First-principles data

formula, symmetry, method, cohesive energy by diffusion Monte Carlo [eV per atom]
fluorcaphite (SrCa4(PO4)3F), -, diffusion Monte Carlo on cohesion (with LDA's fixed nodes), 5.82
orthorhombic Ca2 F2 O2, "Cmce, no. 64", diffusion Monte Carlo on cohesion (with LDA's fixed nodes), 4.88
tetragonal K1 Mg1 P1, "P4/nmm, no. 129", diffusion Monte Carlo on cohesion (with LDA's fixed nodes), 2.75